Ta3VNi2 (Fmm2), (010) surface by r²SCAN → γ_surf 2.7 J m-2